Ag₂Cu₅ (R3̄m) by EAM (force field) → unit-cell volume (hexagonal axes) 284.3 Å³, number of atoms in the cell 21